formula & symmetry & functional & result \\
\hline
Sc₂TiPtN & P4/mmm & r2SCAN meta-GGA & absolute value of the nuclear quadrupole coupling constant of titanium 74.2 MHz; highest-frequency Ti NQR line 15.9 MHz; electric field gradient (EFG) Vzz at nitrogen nuclei -1.60 ×10²¹ V/m²; nitrogen electric field gradient (EFG) asymmetry parameter 0.01; absolute value of the nuclear quadrupole coupling constant of nitrogen 0.792 MHz; highest-frequency N NQR line 0.596 MHz \\
Li₂ThP₂ & P3̄m1 & r2SCAN meta-GGA & absolute value of the nuclear quadrupole coupling constant of thorium 666 MHz; highest-frequency Th NQR line 200 MHz; electric field gradient (EFG) Vzz at phosphorus nuclei 0.54 ×10²¹ V/m²; phosphorus electric field gradient (EFG) asymmetry parameter 0.00 \\